- Fe$_{57}$Ni$_{14}$Si$_7$B$_{22}$ amorphous alloy: r²SCAN (remark: a learned potential made the glass) lattice vibrational entropy at 300 K 2.85 k_B per atom, ZPE 51.7 meV per atom
- amorphous 50HfO$_2$·36.4ZrO$_2$·9.1Al$_2$O$_3$·4.5Ta$_2$O$_5$: r²SCAN+rVV10 (remark: a learned potential made the glass) lattice vibrational entropy at 300 K 2.24 k_B per atom, ZPE 71.5 meV per atom
- Fe$_{67}$Si$_{10}$B$_5$P$_{18}$ amorphous alloy: r²SCAN (remark: a learned potential made the glass) lattice vibrational entropy at 300 K 3.19 k_B per atom, ZPE 44.3 meV per atom
- Co$_{58}$Mn$_9$B$_{33}$ amorphous alloy: r²SCAN (remark: a learned potential made the glass) lattice vibrational entropy at 300 K 2.60 k_B per atom, ZPE 57.7 meV per atom
- amorphous Ta79Si12La9 oxide: r²SCAN+rVV10 (remark: a learned potential made the glass) lattice vibrational entropy at 300 K 2.43 k_B per atom, ZPE 73.8 meV per atom
- amorphous 44.9Al$_2$O$_3$·31.5SiO$_2$·12.6B$_2$O$_3$·11SrO: r²SCAN+rVV10 (remark: a learned potential made the glass) lattice vibrational entropy at 300 K 1.71 k_B per atom, ZPE 98.1 meV per atom
- amorphous 84.4HfO$_2$·9.2Lu$_2$O$_3$·6.4Al$_2$O$_3$: r²SCAN+rVV10 (remark: a learned potential made the glass) lattice vibrational entropy at 300 K 2.44 k_B per atom, ZPE 68.3 meV per atom
- amorphous Si92B8 oxide: r²SCAN+rVV10 (remark: a learned potential made the glass; the cells have voids) lattice vibrational entropy at 300 K 1.66 k_B per atom, ZPE 107 meV per atom